1. SrCr₃(P₂O₇)₂ (space group P2₁/c): r2SCAN+U EFG tensor eigenvalue Vzz for Sr 9.56 ×10²¹ V/m², (Vxx − Vyy)/Vzz at the Sr site 0.58, abs(CQ) for Sr 70.5 MHz, highest Sr NQR frequency 11.4 MHz
2. YCu12 (space group I4/mmm): DFT-r2SCAN EFG tensor eigenvalue Vzz for Y 0.37 ×10²¹ V/m², (Vxx − Vyy)/Vzz at the Y site 0.00
3. Na₃CrPu₂Te₆ (space group C2/m): r2SCAN+rVV10 EFG tensor eigenvalue Vzz for Cr -0.40 ×10²¹ V/m², (Vxx − Vyy)/Vzz at the Cr site 0.54, abs(CQ) for Cr 1.45 MHz, highest Cr NQR frequency 0.758 MHz
4. RbCrO₃Cl (space group P2₁/c): DFT-r2SCAN EFG tensor eigenvalue Vzz for Rb 2.60 ×10²¹ V/m², (Vxx − Vyy)/Vzz at the Rb site 0.87, abs(CQ) for Rb 8.41 MHz, highest Rb NQR frequency 4.71 MHz, EFG tensor eigenvalue Vzz for Cr 5.96 ×10²¹ V/m², (Vxx − Vyy)/Vzz at the Cr site 0.10
5. ZrSnGe₂O₇ (space group C2): DFT-r2SCAN EFG tensor eigenvalue Vzz for Ge 4.30 ×10²¹ V/m², (Vxx − Vyy)/Vzz at the Ge site 0.38, abs(CQ) for Ge 20.4 MHz, highest Ge NQR frequency 3.36 MHz
6. Li5ThP3 (space group Cmcm): DFT-r2SCAN EFG tensor eigenvalue Vzz for Th -38.9 ×10²¹ V/m², (Vxx − Vyy)/Vzz at the Th site 0.63, abs(CQ) for Th 2923 MHz, highest Th NQR frequency 822 MHz
7. NaIn2WF8 (space group C2/m): r2SCAN+U EFG tensor eigenvalue Vzz for Na 1.64 ×10²¹ V/m², (Vxx − Vyy)/Vzz at the Na site 0.27, abs(CQ) for Na 4.11 MHz, highest Na NQR frequency 2.08 MHz, EFG tensor eigenvalue Vzz for In -16.3 ×10²¹ V/m², (Vxx − Vyy)/Vzz at the In site 0.10
8. Ag3Zn (space group I4/mmm): DFT-r2SCAN EFG tensor eigenvalue Vzz for Zn -0.29 ×10²¹ V/m², (Vxx − Vyy)/Vzz at the Zn site 0.00, abs(CQ) for Zn 0.848 MHz, highest Zn NQR frequency 0.254 MHz
9. C₁₂H₁₈N₈O₂ (space group P1̄): r2SCAN+rVV10 EFG tensor eigenvalue Vzz for O 12.1 ×10²¹ V/m², (Vxx − Vyy)/Vzz at the O site 0.98, abs(CQ) for O 7.46 MHz, highest O NQR frequency 1.98 MHz
10. NbW4Mo3 (space group Pmmm): DFT-r2SCAN EFG tensor eigenvalue Vzz for Nb -1.47 ×10²¹ V/m², (Vxx − Vyy)/Vzz at the Nb site 0.33, abs(CQ) for Nb 11.4 MHz, highest Nb NQR frequency 1.88 MHz
11. Sc₄Mg₅Ag₂ (space group P2/m): DFT-r2SCAN EFG tensor eigenvalue Vzz for Ag 8.14 ×10²¹ V/m², (Vxx − Vyy)/Vzz at the Ag site 0.74
12. AcSeS (space group P21/c): r2SCAN+rVV10 EFG tensor eigenvalue Vzz for Ac -12.3 ×10²¹ V/m², (Vxx − Vyy)/Vzz at the Ac site 0.56, EFG tensor eigenvalue Vzz for Se 46.8 ×10²¹ V/m², (Vxx − Vyy)/Vzz at the Se site 0.07, EFG tensor eigenvalue Vzz for S -2.89 ×10²¹ V/m², (Vxx − Vyy)/Vzz at the S site 0.69